{"compound": "MgZn2Se3", "space_group": "Cc", "system": "Ag on Zn's site", "method": "r2SCAN, against HSE06's band edges", "defect acceptor level above the valence band edge [eV]": 0.94, "distance of the deepest charge transition level from the closer band edge [eV]": 0.94}
{"compound": "ZnIn2SnP4", "space_group": "I-42m", "system": "Cr on Sn's site", "method": "r2SCAN, against HSE06's band edges", "defect acceptor level above the valence band edge [eV]": 0.90, "distance of the deepest charge transition level from the closer band edge [eV]": 0.55, "defect emission peak energy [eV]": 0.73, "defect capture barrier Eb (classical) [eV]": 0.73}
{"compound": "Cs₈GeS₁₆Zn₁₁", "space_group": "P1, no. 1", "system": "Na at the Zn position", "method": "r2SCAN, against HSE06's band edges", "defect acceptor level above the valence band edge [eV]": 1.22, "distance of the deepest charge transition level from the closer band edge [eV]": 1.22}